{"formula": "cubic Hf6In2N", "sg": "#225", "xc": "r²SCAN", "permittivity at 633 nm (ε1)": 1.7, "permittivity at 633 nm (ε2)": 17}
{"formula": "Hf4SnC3", "sg": "P63/mmc", "xc": "r²SCAN", "permittivity at 633 nm (ε1)": 1.2, "permittivity at 633 nm (ε2)": 20}
{"formula": "Y2NiIrGa4", "sg": "Amm2", "xc": "r²SCAN", "permittivity at 633 nm (ε1)": 2.2, "permittivity at 633 nm (ε2)": 21}
{"formula": "tetragonal Ca2Zn4Ga3Si", "sg": "#115", "xc": "r²SCAN", "permittivity at 633 nm (ε1)": 0.12, "permittivity at 633 nm (ε2)": 21}
{"formula": "orthorhombic CaLaMg4", "sg": "#44", "xc": "r²SCAN", "permittivity at 633 nm (ε1)": -12, "permittivity at 633 nm (ε2)": 11}
{"formula": "tetragonal BaRhN", "sg": "#131", "xc": "r²SCAN", "permittivity at 633 nm (ε1)": 0.44, "permittivity at 633 nm (ε2)": 4.7}
{"formula": "rhombohedral Mn2Ni3As", "sg": "#166", "xc": "r²SCAN", "permittivity at 633 nm (ε1)": -5.7, "permittivity at 633 nm (ε2)": 22}
{"formula": "tetragonal Ca2Cu4AuAs3", "sg": "#115", "xc": "r²SCAN", "permittivity at 633 nm (ε1)": -1.7, "permittivity at 633 nm (ε2)": 15}
{"formula": "orthorhombic Ca3RhCu", "sg": "#59", "xc": "r²SCAN", "permittivity at 633 nm (ε1)": -2.9, "permittivity at 633 nm (ε2)": 13}
{"formula": "ZrNiIr2", "sg": "P4/mmm", "xc": "r²SCAN", "permittivity at 633 nm (ε1)": 10, "permittivity at 633 nm (ε2)": 23}
{"formula": "hexagonal YAu4Sn", "sg": "#191", "xc": "r²SCAN", "permittivity at 633 nm (ε1)": -16, "permittivity at 633 nm (ε2)": 17}
{"formula": "cubic MnRh2Zn", "sg": "#225", "xc": "r²SCAN", "permittivity at 633 nm (ε1)": -0.88, "permittivity at 633 nm (ε2)": 23}
{"formula": "orthorhombic PdRh2Te2", "sg": "#72", "xc": "r²SCAN", "permittivity at 633 nm (ε1)": -1.7, "permittivity at 633 nm (ε2)": 23}
{"formula": "ScTiAl6", "sg": "P4/mmm", "xc": "r²SCAN", "permittivity at 633 nm (ε1)": 9.7, "permittivity at 633 nm (ε2)": 25}
{"formula": "tetragonal CaPd2In7", "sg": "#139", "xc": "r²SCAN", "permittivity at 633 nm (ε1)": -15, "permittivity at 633 nm (ε2)": 22}
{"formula": "tetragonal Nb5Mn4Fe", "sg": "#123", "xc": "r²SCAN", "permittivity at 633 nm (ε1)": 12, "permittivity at 633 nm (ε2)": 44}
{"formula": "hexagonal Pd6Sb2As", "sg": "#189", "xc": "r²SCAN", "permittivity at 633 nm (ε1)": -5.6, "permittivity at 633 nm (ε2)": 20}
{"formula": "Y2Rh5SnB2", "sg": "P4/mbm", "xc": "r²SCAN", "permittivity at 633 nm (ε1)": 6.1, "permittivity at 633 nm (ε2)": 18}
{"formula": "trigonal MgIn6Sn2", "sg": "#164", "xc": "r²SCAN", "permittivity at 633 nm (ε1)": -42, "permittivity at 633 nm (ε2)": 23}
{"formula": "orthorhombic ScNb2Ru5B2", "sg": "#65", "xc": "r²SCAN", "permittivity at 633 nm (ε1)": 21, "permittivity at 633 nm (ε2)": 31}
{"formula": "orthorhombic Ba5P9", "sg": "#43", "xc": "r²SCAN+rVV10", "permittivity at 633 nm (ε1)": 9.1, "permittivity at 633 nm (ε2)": 3.2}
{"formula": "orthorhombic TiPS", "sg": "#71", "xc": "r²SCAN", "permittivity at 633 nm (ε1)": 17, "permittivity at 633 nm (ε2)": 13}
{"formula": "tetragonal Ba2Pd4Bi3As", "sg": "#115", "xc": "r²SCAN+rVV10", "permittivity at 633 nm (ε1)": -4.6, "permittivity at 633 nm (ε2)": 8.1}
{"formula": "PdPt3Ga2", "sg": "Pmc21", "xc": "r²SCAN", "permittivity at 633 nm (ε1)": -6.7, "permittivity at 633 nm (ε2)": 23}